Calculated properties

Ag₃Sn deposited on ZnO(0001̄); r2SCAN meta-GGA; interface energy per unit area 0.92 J/m2
LaPd₅ deposited on O-terminated diamond(110); r2SCAN meta-GGA; interface energy per unit area 1.22 J/m2